{"compound": "MnNiP", "space_group": "P-62m", "method": "r2SCAN+rVV10", "magnetic moment [μB per formula unit]": 0.00}
{"compound": "BaIrB", "space_group": "No. 64", "method": "DFT-r2SCAN", "magnetic moment [μB per formula unit]": 0.00}
{"compound": "FeIr2Ga4", "space_group": "No. 12", "method": "DFT-HSE06", "remark": "another spin order may be lower", "magnetic moment [μB per formula unit]": 2.67}
{"compound": "Ti2NS2", "space_group": "No. 164", "method": "DFT-r2SCAN", "magnetic moment [μB per formula unit]": 0.00}
{"compound": "ScNbP", "space_group": "Pnma", "method": "DFT-r2SCAN", "magnetic moment [μB per formula unit]": 0.00}
{"compound": "Cu2GaSe2I", "space_group": "No. 115", "method": "r2SCAN+rVV10", "magnetic moment [μB per formula unit]": 0.00}
{"compound": "Li2MgGeTe4", "space_group": "I-4", "method": "DFT-HSE06", "magnetic moment [μB per formula unit]": 0.00}
{"compound": "Cs28HgZn7P14", "space_group": "R-3", "method": "DFT-HSE06", "magnetic moment [μB per formula unit]": 0.00}
{"compound": "LiTi4N4", "space_group": "No. 87", "method": "DFT-PBEsol", "magnetic moment [μB per formula unit]": 0.00}
{"compound": "SrPbCrReO6", "space_group": "No. 216", "method": "DFT-r2SCAN", "remark": "doubtful; another spin order may be lower", "magnetic moment [μB per formula unit]": 1.0}
{"compound": "CoGa3", "space_group": "No. 136", "method": "rVV10", "magnetic moment [μB per formula unit]": 0.00}
{"compound": "Mn4GeSe8", "space_group": "No. 216", "method": "DFT-r2SCAN", "magnetic moment [μB per formula unit]": 15.06}
{"compound": "KLa2RuO6", "space_group": "C2/m", "method": "DFT-PBEsol", "remark": "not the ground state", "magnetic moment [μB per formula unit]": 3.0}
{"compound": "Ta2NbN4", "space_group": "No. 139", "method": "r2SCAN+rVV10", "magnetic moment [μB per formula unit]": 0.00}
{"compound": "CsDyCdTe3", "space_group": "No. 63", "method": "HSEsol", "remark": "4f moments left out", "magnetic moment [μB per formula unit]": 0.00}
{"compound": "potassium antimony hexafluoride", "space_group": "No. 163", "method": "DFT-HSE06", "magnetic moment [μB per formula unit]": 0.00}
{"compound": "Fe5Ga3Ge2", "space_group": "Cmcm", "method": "DFT-r2SCAN", "magnetic moment [μB per formula unit]": 0.00}
{"compound": "Cd2FeO3Cl", "space_group": "P4/nmm", "method": "DFT-HSE06", "remark": "another spin order may be lower", "magnetic moment [μB per formula unit]": 5.00}
{"compound": "AgMn2GaSe4", "space_group": "I-42m", "method": "DFT-HSE06", "remark": "not the ground state", "magnetic moment [μB per formula unit]": 10.0}
{"compound": "SrHg4In2", "space_group": "No. 139", "method": "DFT-r2SCAN", "magnetic moment [μB per formula unit]": 0.00}
{"compound": "LuSbO4", "space_group": "No. 14", "method": "DFT-r2SCAN", "magnetic moment [μB per formula unit]": 0.00}
{"compound": "CaTi2N3", "space_group": "No. 164", "method": "DFT-r2SCAN", "magnetic moment [μB per formula unit]": 0.00}
{"compound": "Sc2InGe2", "space_group": "No. 127", "method": "DFT-r2SCAN", "magnetic moment [μB per formula unit]": 0.00}
{"compound": "InAl2BS6", "space_group": "No. 144", "method": "DFT-r2SCAN", "magnetic moment [μB per formula unit]": 0.00}